DFT (r2SCAN) run on Ag3GaSiO5 (P-4) finished: cell volume V (Z = 4) = 536.8 Å³, volume per atom = 13.42 Å³
GFN1-xTB (tight binding) run on Zr3SnS8 (Imm2) (remark: doubtful: it relaxed to a cell whose proportions differ from the given one's by over 8%) finished: cell volume V (Z = 2) = 471.2 Å³, volume per atom = 19.63 Å³
DFT (r2SCAN) run on MgScIrGe (F-43m) finished: cell volume V = 255.3 Å³, number of formula units Z = 4
DFT (r2SCAN) run on BaCaSiO4 (P3m1) finished: cell volume V (14 atoms) = 203.8 Å³
PET-OMat-S (machine-learned potential) run on CaAs (P-62m) finished: cell volume V (Z = 6) = 322.5 Å³, volume per atom = 26.88 Å³
SevenNet-l3i5 (machine-learned potential) run on Al2GaP3 (P3m1) finished: cell volume V = 124.6 Å³, number of formula units Z = 1
hybrid DFT (HSE06) run on FeIrRhGe (F-43m) finished: cell volume V (16 atoms) = 218.3 Å³
DFT-PBE run on Tm6Ni2Sb (Immm) finished: cell volume V (36 atoms) = 878.8 Å³, volume per atom = 24.41 Å³